First-principles data

r2SCAN+rVV10 gives Sr$_2$RhPt$_3$Bi$_4$ in P$\bar{4}$m2 a PDOS(E$_F$) of strontium 4d orbitals per eV per atom of Sr of 0.42, a PDOS(E$_F$) of rhodium 4d orbitals per eV per atom of Rh of 1.11, a PDOS(E$_F$) of platinum 5d orbitals per eV per atom of Pt of 0.35, a PDOS(E$_F$) of bismuth 6s orbitals per eV per atom of Bi of 0.060 and a PDOS(E$_F$) of bismuth 6p orbitals per eV per atom of Bi of 0.49.
DFT (r2SCAN) gives Zr$_3$FeB$_7$ in Cmcm a PDOS(E$_F$) of zirconium 4d orbitals per eV per atom of Zr of 0.43, a PDOS(E$_F$) of iron 3d orbitals per eV per atom of Fe of 1.00 and a PDOS(E$_F$) of boron 2p orbitals per eV per atom of B of 0.089.
r2SCAN+rVV10 predicts that CaZrBi in I4/mmm has a PDOS(E$_F$) of calcium 3d orbitals per eV per atom of Ca of 0.37, a PDOS(E$_F$) of zirconium 4d orbitals per eV per atom of Zr of 1.34, a PDOS(E$_F$) of bismuth 6s orbitals per eV per atom of Bi of 0.009 and a PDOS(E$_F$) of bismuth 6p orbitals per eV per atom of Bi of 0.096.
DFT (r2SCAN) predicts that Ti$_2$Fe$_3$Si in P6$_3$/mmc has a PDOS(E$_F$) of titanium 3d orbitals per eV per atom of Ti of 0.47, a PDOS(E$_F$) of iron 3d orbitals per eV per atom of Fe of 0.25 and a PDOS(E$_F$) of silicon 3p orbitals per eV per atom of Si of 0.15.
DFT (r2SCAN) predicts that SrFeCoSi$_2$ in I$\bar{4}$m2 has a PDOS(E$_F$) of strontium 4d orbitals per eV per atom of Sr of 0.24, a PDOS(E$_F$) of iron 3d orbitals per eV per atom of Fe of 0.87, a PDOS(E$_F$) of cobalt 3d orbitals per eV per atom of Co of 0.38 and a PDOS(E$_F$) of silicon 3p orbitals per eV per atom of Si of 0.20.
DFT (r2SCAN) predicts that Hf$_2$Zr$_3$NbN$_6$ in C2/m has a PDOS(E$_F$) of hafnium 5d orbitals per eV per atom of Hf of 0.31, a PDOS(E$_F$) of zirconium 4d orbitals per eV per atom of Zr of 0.55, a PDOS(E$_F$) of niobium 4d orbitals per eV per atom of Nb of 0.67 and a PDOS(E$_F$) of nitrogen 2p orbitals per eV per atom of N of 0.11.
DFT (r2SCAN) predicts that Ta2FeCo9 in P4/mmm has a PDOS(E$_F$) of tantalum 5d orbitals per eV per atom of Ta of 0.13, a PDOS(E$_F$) of iron 3d orbitals per eV per atom of Fe of 0.25 and a PDOS(E$_F$) of cobalt 3d orbitals per eV per atom of Co of 0.49.
DFT (r2SCAN) predicts that Hf$_2$NiZnN in P4/nmm has a PDOS(E$_F$) of hafnium 5d orbitals per eV per atom of Hf of 0.50, a PDOS(E$_F$) of nickel 3d orbitals per eV per atom of Ni of 0.33, a PDOS(E$_F$) of zinc 3d orbitals per eV per atom of Zn of 0.010 and a PDOS(E$_F$) of nitrogen 2p orbitals per eV per atom of N of 0.086.
DFT (r2SCAN) predicts that Ti$_2$Co$_3$Ir$_3$ in Pmmm has a PDOS(E$_F$) of titanium 3d orbitals per eV per atom of Ti of 0.41, a PDOS(E$_F$) of cobalt 3d orbitals per eV per atom of Co of 0.70 and a PDOS(E$_F$) of iridium 5d orbitals per eV per atom of Ir of 0.52.
DFT (r2SCAN) predicts that Ti$_5$NiZn$_4$ in P4/mmm has a PDOS(E$_F$) of titanium 3d orbitals per eV per atom of Ti of 1.01, a PDOS(E$_F$) of nickel 3d orbitals per eV per atom of Ni of 0.56 and a PDOS(E$_F$) of zinc 3d orbitals per eV per atom of Zn of 0.015.
r2SCAN+rVV10 gives PdAu$_2$Te$_4$ in Imma a PDOS(E$_F$) of palladium 4d orbitals per eV per atom of Pd of 0.35, a PDOS(E$_F$) of gold 5d orbitals per eV per atom of Au of 0.18, a PDOS(E$_F$) of tellurium 5s orbitals per eV per atom of Te of 0.026 and a PDOS(E$_F$) of tellurium 5p orbitals per eV per atom of Te of 0.65.
DFT (r2SCAN) gives La$_{21}$Mn$_8$C$_{12}$Bi$_7$ in Fm$\bar{3}$m a PDOS(E$_F$) of lanthanum 5d orbitals per eV per atom of La of 0.44, a PDOS(E$_F$) of lanthanum 4f orbitals per eV per atom of La of 0.044, a PDOS(E$_F$) of manganese 3d orbitals per eV per atom of Mn of 0.46, a PDOS(E$_F$) of carbon 2p orbitals per eV per atom of C of 0.10, a PDOS(E$_F$) of bismuth 6s orbitals per eV per atom of Bi of 0.002 and a PDOS(E$_F$) of bismuth 6p orbitals per eV per atom of Bi of 0.039.
DFT (r2SCAN) predicts that Ta$_3$Fe$_7$NiPt in P3m1 has a PDOS(E$_F$) of tantalum 5d orbitals per eV per atom of Ta of 1.13, a PDOS(E$_F$) of iron 3d orbitals per eV per atom of Fe of 0.82, a PDOS(E$_F$) of nickel 3d orbitals per eV per atom of Ni of 1.10 and a PDOS(E$_F$) of platinum 5d orbitals per eV per atom of Pt of 0.54.
DFT (r2SCAN) predicts that Hf$_3$NiC in Cmcm has a PDOS(E$_F$) of hafnium 5d orbitals per eV per atom of Hf of 0.70, a PDOS(E$_F$) of nickel 3d orbitals per eV per atom of Ni of 0.51 and a PDOS(E$_F$) of carbon 2p orbitals per eV per atom of C of 0.092.
DFT (r2SCAN) gives Ag$_2$CuInF$_6$ in P2$_1$/c a PDOS(E$_F$) of silver 4d orbitals per eV per atom of Ag of 0.004, a PDOS(E$_F$) of copper 3d orbitals per eV per atom of Cu of 2.11, a PDOS(E$_F$) of indium 5s orbitals per eV per atom of In of 0.050, a PDOS(E$_F$) of indium 5p orbitals per eV per atom of In of 0.020 and a PDOS(E$_F$) of fluorine 2p orbitals per eV per atom of F of 0.039.
DFT (r2SCAN) gives Pt$_9$InGa$_2$ in P4/mmm a PDOS(E$_F$) of platinum 5d orbitals per eV per atom of Pt of 0.78, a PDOS(E$_F$) of indium 5s orbitals per eV per atom of In of 0.22, a PDOS(E$_F$) of indium 5p orbitals per eV per atom of In of 0.12, a PDOS(E$_F$) of gallium 4s orbitals per eV per atom of Ga of 0.12 and a PDOS(E$_F$) of gallium 4p orbitals per eV per atom of Ga of 0.14.